Computed values

Q: What does r²SCAN give for KTi3Si3As3 [Fmmm]?
A: The net magnetic moment is 0.00 μB/formula unit.

Q: What does r²SCAN+D3 give for NaNH2 [Fddd]?
A: The net magnetic moment is 0.00 μB/formula unit.

Q: What does r²SCAN give for Ir3Sn7 [Im-3m]?
A: The net magnetic moment is 0.00 μB/formula unit.

Q: What does r²SCAN+rVV10 give for AgInAsO5 [C2/m]?
A: The net magnetic moment is 0.00 μB/formula unit.

Task: estimate the r²SCAN result for PaIr2Si2 [I4/mmm].
Answer: net magnetic moment 0.00 μB/formula unit

Task: estimate the r²SCAN+rVV10 result for MnP-type CoP.
Answer: net magnetic moment 0.29 μB/formula unit

Q: What does r²SCAN+rVV10 give for Zn4Se3Cl2 [I-4m2]?
A: The net magnetic moment is 0.00 μB/formula unit.

Q: What does r²SCAN+rVV10 give for Ba2CdPaS5 [Cmc2_1]?
A: The net magnetic moment is 0.00 μB/formula unit.

Q: What does PBE give for HfTiTa2O6 [P-1]?
A: The net magnetic moment is 0.00 μB/formula unit.

Q: What does r²SCAN give for CrPtB [Cmcm]?
A: The net magnetic moment is 0.00 μB/formula unit.

Q: What does r²SCAN give for MnFeAl4 [P4/mmm] (remark: other calculations of this phase find no net moment)?
A: The net magnetic moment is 2.40 μB/formula unit.

Task: estimate the vdW-DF-cx result for TaWIr3Co3 [Amm2].
Answer: net magnetic moment 0.01 μB/formula unit